Simulation summary

| Formula | Symmetry | Case | Functional | Remark | Result |
|---|---|---|---|---|---|
| monoclinic HfO$_2$ | #14 | defect pair of aluminum on the hafnium site and magnesium on the hafnium site ($\mathrm{Al_{Hf}}$–$\mathrm{Mg_{Hf}}$) | PBE0 | the host may rearrange around Al_Hf–Mg_Hf(-1) | transition level ε(1−/3−) measured from the VBM 2.35 eV |
| BeS$_4$Zn$_3$ | #121 | hydrogen interstitial ($\mathrm{H_{i}}$) | HSE06 hybrid DFT | - | transition level ε(1+/1−) measured from the VBM 2.18 eV; transition level ε(1+/1−) measured down from the CBM 1.82 eV |
| defect chalcopyrite ZnGa2S4 | I-4 | interstitial S | HSE06 hybrid DFT | - | transition level ε(2+/0) measured from the VBM 0.86 eV; transition level ε(2+/0) measured down from the CBM 2.69 eV; transition level ε(0/2−) measured from the VBM 3.35 eV; transition level ε(0/2−) measured down from the CBM 0.20 eV |
| La4N2Se3 | C2/c | Br on Se's site, site 8f at 0.12 0.13 0.54 | HSE06 hybrid DFT | - | transition level ε(1+/0) measured from the VBM 2.35 eV; transition level ε(1+/0) measured down from the CBM 0.04 eV |
| HfO$_4$Zr | #2 | oxygen interstitial ($\mathrm{O_{i}}$) | r2SCAN with HSE06 band edges | - | transition level ε(2+/1+) measured from the VBM 0.71 eV; transition level ε(2+/1+) measured down from the CBM 4.67 eV; transition level ε(1+/0) measured from the VBM 1.00 eV; transition level ε(1+/0) measured down from the CBM 4.37 eV; transition level ε(0/2−) measured from the VBM 2.35 eV; transition level ε(0/2−) measured down from the CBM 3.03 eV |
| LiAlTe2 | I-42d | Al on Li's site | r2SCAN+rVV10 with HSE06 band edges | - | transition level ε(1−/2−) measured from the VBM 3.04 eV; transition level ε(1−/2−) measured down from the CBM 0.04 eV |
| Cs3ZnH5 | I4/mcm | Zn vacancy | r2SCAN with HSE06 band edges | further charges may be stable | transition level ε(2+/0) measured from the VBM 1.63 eV; transition level ε(2+/0) measured down from the CBM 2.08 eV; transition level ε(0/2−) measured from the VBM 2.82 eV; transition level ε(0/2−) measured down from the CBM 0.88 eV |
| 4H-CSi | - | defect pair of chlorine on the carbon site and phosphorus on the carbon site ($\mathrm{Cl_{C}}$–$\mathrm{P_{C}}$) | HSE06 hybrid DFT | - | transition level ε(3+/2+) measured from the VBM 1.70 eV; transition level ε(3+/2+) measured down from the CBM 1.44 eV; transition level ε(2+/1+) measured from the VBM 2.38 eV; transition level ε(2+/1+) measured down from the CBM 0.76 eV; transition level ε(1+/0) measured from the VBM 2.49 eV; transition level ε(1+/0) measured down from the CBM 0.65 eV |
| S$_2$Zr | #166 | phosphorus on the sulfur site ($\mathrm{P_{S}}$), on the 6c site with fractional coordinates (0, 0, 0.38) | r2SCAN+rVV10 with HSE06 band edges | - | transition level ε(1+/0) measured from the VBM 0.37 eV; transition level ε(1+/0) measured down from the CBM 1.27 eV; transition level ε(0/1−) measured from the VBM 0.61 eV; transition level ε(0/1−) measured down from the CBM 1.02 eV |
| AgF$_6$Sb | #206 | fluorine monovacancy ($\mathrm{V_{F}}$) | r2SCAN with HSE06 band edges | - | transition level ε(1+/0) measured from the VBM 1.62 eV; transition level ε(1+/0) measured down from the CBM 2.11 eV; transition level ε(0/1−) measured from the VBM 2.13 eV; transition level ε(0/1−) measured down from the CBM 1.60 eV |
| B$_6$O$_{18}$Sr$_7$Zr | #148 | oxygen interstitial ($\mathrm{O_{i}}$) | HSE06 hybrid DFT | further charges may be stable | transition level ε(0/1−) measured from the VBM 2.37 eV; transition level ε(0/1−) measured down from the CBM 3.50 eV; transition level ε(1−/2−) measured from the VBM 2.52 eV; transition level ε(1−/2−) measured down from the CBM 3.35 eV |
| half-Heusler GePtTi | #216 | titanium monovacancy ($\mathrm{V_{Ti}}$) | r2SCAN with HSE06 band edges | - | transition level ε(2−/3−) measured from the VBM 0.73 eV; transition level ε(2−/3−) measured down from the CBM 0.90 eV; transition level ε(3−/4−) measured from the VBM 0.82 eV; transition level ε(3−/4−) measured down from the CBM 0.81 eV |